{"compound": "KAgCrCl6", "space_group": "No. 5", "method": "r²SCAN+U+rVV10", "splitting between the top valence band and the next same-spin band [eV]": 0.01}
{"compound": "scandium digermanide", "space_group": "No. 63", "method": "PBEsol", "theoretical density [g/cm³]": 5.92, "energy relative to competing phases [meV atom⁻¹]": -35, "density of states at the Fermi energy [per eV per atom]": 0.37}
{"compound": "NaBiTeSe", "space_group": "No. 160", "method": "HSE06+D3", "theoretical Eg (direct) [eV]": 1.95, "theoretical density [g/cm³]": 6.61, "energy relative to competing phases [meV atom⁻¹]": 5}
{"compound": "RhAg8", "space_group": "I4/mmm", "method": "r2SCAN", "DOS at the Fermi level [per eV per atom]": 0.35}
{"compound": "KIBr", "space_group": "No. 139", "method": "HSE06", "theoretical Eg (direct) [eV]": 2.69, "theoretical energy gap including spin-orbit interaction [eV]": 2.38, "theoretical Eg^dir (with SOC) [eV]": 2.38}
{"compound": "Lu3Pd2Ga9", "space_group": "No. 71", "system": "(100) surface", "method": "PBEsol", "γ_surf [J/m2]": 1.2}
{"compound": "TaMoSi2C4", "space_group": "No. 156", "system": "P = 6 GPa", "method": "LDA", "theoretical band gap [eV]": 0.0}
{"compound": "SrVO3(110)–Al(111) interface", "method": "r²SCAN+rVV10", "interlayer distance at the interface [Å]": 1.65}